DFT results

crystal  symmetry  theory  result
Ba₂FeO₆Sb  No. 225  r2SCAN+U  root-mean-square displacement of Ba along one axis at 298 K 0.070 Å; root-mean-square displacement of Fe along one axis at 298 K 0.066 Å; root-mean-square displacement of Sb along one axis at 298 K 0.050 Å; root-mean-square displacement of O along one axis at 298 K 0.080 Å
Ga₄O₈Si  No. 12  r2SCAN  root-mean-square displacement of Ga along one axis at 298 K 0.060 Å; root-mean-square displacement of Si along one axis at 298 K 0.062 Å; root-mean-square displacement of O along one axis at 298 K 0.072 Å
LiNbO3-type LiO₃U  -  r2SCAN+U  root-mean-square displacement of Li along one axis at 298 K 0.215 Å; root-mean-square displacement of U along one axis at 298 K 0.063 Å; root-mean-square displacement of O along one axis at 298 K 0.098 Å
AlCuGeSe₄  No. 82  r2SCAN  root-mean-square displacement of Cu along one axis at 298 K 0.127 Å; root-mean-square displacement of Al along one axis at 298 K 0.102 Å; root-mean-square displacement of Ge along one axis at 298 K 0.094 Å; root-mean-square displacement of Se along one axis at 298 K 0.101 Å
intermetallic Mg₃In  No. 194  r2SCAN  root-mean-square displacement of Mg along one axis at 298 K 0.124 Å; root-mean-square displacement of In along one axis at 298 K 0.115 Å
MnThTe₃ (manganese thorium telluride)  No. 63  r2SCAN+rVV10  root-mean-square displacement of Mn along one axis at 298 K 0.138 Å; root-mean-square displacement of Th along one axis at 298 K 0.092 Å; root-mean-square displacement of Te along one axis at 298 K 0.096 Å
La3SbO4Cl4  Pmm2  r2SCAN  root-mean-square displacement of La along one axis at 298 K 0.080 Å; root-mean-square displacement of Sb along one axis at 298 K 0.091 Å; root-mean-square displacement of O along one axis at 298 K 0.088 Å; root-mean-square displacement of Cl along one axis at 298 K 0.106 Å
β-C₂O₄Rb₂  -  r2SCAN  root-mean-square displacement of Rb along one axis at 298 K 0.142 Å; root-mean-square displacement of C along one axis at 298 K 0.119 Å; root-mean-square displacement of O along one axis at 298 K 0.156 Å
K₂NaAlAs₂ (potassium sodium aluminum arsenide)  No. 72  r2SCAN+rVV10  root-mean-square displacement of K along one axis at 298 K 0.149 Å; root-mean-square displacement of Na along one axis at 298 K 0.131 Å; root-mean-square displacement of Al along one axis at 298 K 0.103 Å; root-mean-square displacement of As along one axis at 298 K 0.107 Å
intermetallic PtCu₇  No. 225  r2SCAN  root-mean-square displacement of Pt along one axis at 298 K 0.064 Å; root-mean-square displacement of Cu along one axis at 298 K 0.080 Å
Er₅Sb₃ (erbium antimonide)  No. 193  r2SCAN+rVV10  root-mean-square displacement of Er along one axis at 298 K 0.083 Å; root-mean-square displacement of Sb along one axis at 298 K 0.080 Å
gamma-TiH  P42/mmc  r2SCAN  root-mean-square displacement of Ti along one axis at 298 K 0.081 Å; root-mean-square displacement of H along one axis at 298 K 0.129 Å
Sr₇Os₄O₁₉ (strontium osmium oxide)  No. 12  r2SCAN  root-mean-square displacement of Sr along one axis at 298 K 0.091 Å; root-mean-square displacement of Os along one axis at 298 K 0.061 Å; root-mean-square displacement of O along one axis at 298 K 0.102 Å
C16 NiZr₂  No. 140  r2SCAN  root-mean-square displacement of Zr along one axis at 298 K 0.089 Å; root-mean-square displacement of Ni along one axis at 298 K 0.091 Å
TlTbTe₂ (thallium terbium telluride)  No. 166  r2SCAN+rVV10  root-mean-square displacement of Tl along one axis at 298 K 0.150 Å; root-mean-square displacement of Tb along one axis at 298 K 0.100 Å; root-mean-square displacement of Te along one axis at 298 K 0.101 Å
intermetallic ZrFeRhAl  No. 216  r2SCAN  root-mean-square displacement of Zr along one axis at 298 K 0.056 Å; root-mean-square displacement of Fe along one axis at 298 K 0.064 Å; root-mean-square displacement of Rh along one axis at 298 K 0.059 Å; root-mean-square displacement of Al along one axis at 298 K 0.069 Å
O₆PtSbZn  No. 163  r2SCAN  root-mean-square displacement of Zn along one axis at 298 K 0.088 Å; root-mean-square displacement of Pt along one axis at 298 K 0.057 Å; root-mean-square displacement of Sb along one axis at 298 K 0.064 Å; root-mean-square displacement of O along one axis at 298 K 0.078 Å
Ho₂Se₃ (holmium selenide)  No. 70  r2SCAN+rVV10  root-mean-square displacement of Ho along one axis at 298 K 0.091 Å; root-mean-square displacement of Se along one axis at 298 K 0.092 Å
SrInAsO  P63mc  r2SCAN  root-mean-square displacement of Sr along one axis at 298 K 0.103 Å; root-mean-square displacement of In along one axis at 298 K 0.100 Å; root-mean-square displacement of As along one axis at 298 K 0.100 Å; root-mean-square displacement of O along one axis at 298 K 0.105 Å
BiGeTe₃  No. 12  r2SCAN+rVV10  root-mean-square displacement of Bi along one axis at 298 K 0.126 Å; root-mean-square displacement of Ge along one axis at 298 K 0.143 Å; root-mean-square displacement of Te along one axis at 298 K 0.121 Å
Mg₂ScTaO₆ (magnesium scandium tantalum oxide)  No. 146  r2SCAN  root-mean-square displacement of Mg along one axis at 298 K 0.073 Å; root-mean-square displacement of Sc along one axis at 298 K 0.063 Å; root-mean-square displacement of Ta along one axis at 298 K 0.054 Å; root-mean-square displacement of O along one axis at 298 K 0.071 Å
intermetallic DyZn₂  No. 74  r2SCAN  root-mean-square displacement of Dy along one axis at 298 K 0.091 Å; root-mean-square displacement of Zn along one axis at 298 K 0.096 Å
O₇Ru₂Y₂ pyrochlore  -  r2SCAN  root-mean-square displacement of Y along one axis at 298 K 0.073 Å; root-mean-square displacement of Ru along one axis at 298 K 0.052 Å; root-mean-square displacement of O along one axis at 298 K 0.072 Å
B₂Cd₂O₅  No. 2  r2SCAN  root-mean-square displacement of Cd along one axis at 298 K 0.094 Å; root-mean-square displacement of B along one axis at 298 K 0.090 Å; root-mean-square displacement of O along one axis at 298 K 0.108 Å